r2SCAN meta-GGA predicts that MgAg<sub>5</sub>Zn<sub>2</sub>Ga (Cmc2<sub>1</sub>) has a Ga quadrupolar coupling magnitude of 19.7 MHz and a highest NQR transition frequency for Ga of 11.2 MHz.

r2SCAN meta-GGA predicts that Ni3RuIr3 (P63/m) has a Ru quadrupolar coupling magnitude of 18.3 MHz and a highest NQR transition frequency for Ru of 5.48 MHz.

r2SCAN+U predicts that Ba<sub>2</sub>NiO<sub>4</sub> (I4/mmm) has a Ni quadrupolar coupling magnitude of 16.7 MHz and a highest NQR transition frequency for Ni of 8.37 MHz.

r2SCAN+rVV10 gives CsEuVS<sub>4</sub> (P2<sub>1</sub>/m) a Eu quadrupolar coupling magnitude of 183 MHz, a highest NQR transition frequency for Eu of 50.7 MHz, an electric field gradient V<sub>zz</sub> at V of -2.09 ×10²¹ V/m², an EFG asymmetry (V) of 0.58, a V quadrupolar coupling magnitude of 2.63 MHz and a highest NQR transition frequency for V of 0.544 MHz.